First-principles data

r2SCAN run on intermetallic Sc4MgFe (space group F-43m, No. 216) finished: Fermi-level DOS projected onto Sc 3d orbitals (per eV per Sc atom) = 0.98, Fermi-level DOS projected onto Fe 3d orbitals (per eV per Fe atom) = 0.62
r2SCAN run on DyFeC2 (space group Amm2) finished: Fermi-level DOS projected onto Dy 5d orbitals (per eV per Dy atom) = 0.12, Fermi-level DOS projected onto Fe 3d orbitals (per eV per Fe atom) = 0.33, Fermi-level DOS projected onto C 2p orbitals (per eV per C atom) = 0.046
r2SCAN run on intermetallic YIrPdIn (space group F-43m, No. 216) finished: Fermi-level DOS projected onto Y 4d orbitals (per eV per Y atom) = 0.44, Fermi-level DOS projected onto Ir 5d orbitals (per eV per Ir atom) = 0.48, Fermi-level DOS projected onto Pd 4d orbitals (per eV per Pd atom) = 0.25, Fermi-level DOS projected onto In 5s orbitals (per eV per In atom) = 0.058, Fermi-level DOS projected onto In 5p orbitals (per eV per In atom) = 0.41
r2SCAN run on perovskite-type DyRh3B finished: Fermi-level DOS projected onto Dy 5d orbitals (per eV per Dy atom) = 0.061, Fermi-level DOS projected onto Rh 4d orbitals (per eV per Rh atom) = 0.96, Fermi-level DOS projected onto B 2p orbitals (per eV per B atom) = 0.023
r2SCAN run on intermetallic AgGa2Al (space group P3m1, No. 156) finished: Fermi-level DOS projected onto Ag 4d orbitals (per eV per Ag atom) = 0.067, Fermi-level DOS projected onto Ga 4s orbitals (per eV per Ga atom) = 0.11, Fermi-level DOS projected onto Ga 4p orbitals (per eV per Ga atom) = 0.32, Fermi-level DOS projected onto Al 3p orbitals (per eV per Al atom) = 0.25
r2SCAN run on NbW4Si10 (space group I4/mmm) finished: Fermi-level DOS projected onto Nb 4d orbitals (per eV per Nb atom) = 0.65, Fermi-level DOS projected onto W 5d orbitals (per eV per W atom) = 0.27, Fermi-level DOS projected onto Si 3p orbitals (per eV per Si atom) = 0.045
r²SCAN+rVV10 run on indium chromium telluride (In2CrTe4) (space group P-3m1, No. 164) finished: Fermi-level DOS projected onto In 5s orbitals (per eV per In atom) = 0.12, Fermi-level DOS projected onto In 5p orbitals (per eV per In atom) = 0.056, Fermi-level DOS projected onto Cr 3d orbitals (per eV per Cr atom) = 0.76, Fermi-level DOS projected onto Te 5s orbitals (per eV per Te atom) = 0.027, Fermi-level DOS projected onto Te 5p orbitals (per eV per Te atom) = 0.20
r2SCAN run on CaHfIr2 (space group P4/mmm) finished: Fermi-level DOS projected onto Ca 3d orbitals (per eV per Ca atom) = 0.14, Fermi-level DOS projected onto Hf 5d orbitals (per eV per Hf atom) = 0.20, Fermi-level DOS projected onto Ir 5d orbitals (per eV per Ir atom) = 0.26
r2SCAN run on lanthanum zinc silicide (La2Zn3Si6) (space group Cmcm, No. 63) finished: Fermi-level DOS projected onto La 5d orbitals (per eV per La atom) = 0.46, Fermi-level DOS projected onto La 4f orbitals (per eV per La atom) = 0.072, Fermi-level DOS projected onto Zn 3d orbitals (per eV per Zn atom) = 0.011, Fermi-level DOS projected onto Si 3p orbitals (per eV per Si atom) = 0.20
r2SCAN run on Mg5Ga (space group Amm2) finished: Fermi-level DOS projected onto Ga 4s orbitals (per eV per Ga atom) = 0.10, Fermi-level DOS projected onto Ga 4p orbitals (per eV per Ga atom) = 0.47
r2SCAN run on strontium titanium palladium antimonide (Sr2TiPd3Sb4) (space group P-4m2, No. 115) finished: Fermi-level DOS projected onto Sr 4d orbitals (per eV per Sr atom) = 0.16, Fermi-level DOS projected onto Ti 3d orbitals (per eV per Ti atom) = 1.32, Fermi-level DOS projected onto Pd 4d orbitals (per eV per Pd atom) = 0.12, Fermi-level DOS projected onto Sb 5s orbitals (per eV per Sb atom) = 0.023, Fermi-level DOS projected onto Sb 5p orbitals (per eV per Sb atom) = 0.15
r2SCAN run on intermetallic Ag4Au2Sn3 (space group C2/m, No. 12) finished: Fermi-level DOS projected onto Ag 4d orbitals (per eV per Ag atom) = 0.050, Fermi-level DOS projected onto Au 5d orbitals (per eV per Au atom) = 0.081, Fermi-level DOS projected onto Sn 5s orbitals (per eV per Sn atom) = 0.062, Fermi-level DOS projected onto Sn 5p orbitals (per eV per Sn atom) = 0.49
r2SCAN run on dysprosium manganese gallium silicide (Dy3Mn3Ga2Si) (space group P-62m, No. 189) finished: Fermi-level DOS projected onto Dy 5d orbitals (per eV per Dy atom) = 0.54, Fermi-level DOS projected onto Mn 3d orbitals (per eV per Mn atom) = 0.51, Fermi-level DOS projected onto Ga 4s orbitals (per eV per Ga atom) = 0.007, Fermi-level DOS projected onto Ga 4p orbitals (per eV per Ga atom) = 0.23, Fermi-level DOS projected onto Si 3p orbitals (per eV per Si atom) = 0.14
r2SCAN run on intermetallic Pt5CuZn6 (space group Cmmm, No. 65) finished: Fermi-level DOS projected onto Pt 5d orbitals (per eV per Pt atom) = 0.17, Fermi-level DOS projected onto Cu 3d orbitals (per eV per Cu atom) = 0.090, Fermi-level DOS projected onto Zn 3d orbitals (per eV per Zn atom) = 0.008
r²SCAN+rVV10 run on barium gallium arsenide (Ba7Ga4As9) (space group Pmmn, No. 59) finished: Fermi-level DOS projected onto Ba 5d orbitals (per eV per Ba atom) = 0.005, Fermi-level DOS projected onto Ga 4s orbitals (per eV per Ga atom) = 0.002, Fermi-level DOS projected onto Ga 4p orbitals (per eV per Ga atom) = 0.013, Fermi-level DOS projected onto As 4s orbitals (per eV per As atom) = 0.003, Fermi-level DOS projected onto As 4p orbitals (per eV per As atom) = 0.056
r2SCAN run on intermetallic Co4NiRhIr2 (space group P4/mmm, No. 123) finished: Fermi-level DOS projected onto Co 3d orbitals (per eV per Co atom) = 0.81, Fermi-level DOS projected onto Ni 3d orbitals (per eV per Ni atom) = 0.57, Fermi-level DOS projected onto Rh 4d orbitals (per eV per Rh atom) = 0.69, Fermi-level DOS projected onto Ir 5d orbitals (per eV per Ir atom) = 0.49